At the rSCAN level, Al$_{2}$B$_{2}$P$_{3}$As in P3m1 shows a conventional cell volume of 131.5 Å³, a number of atoms in the cell of 8 and a volume per atom of 16.44 Å³.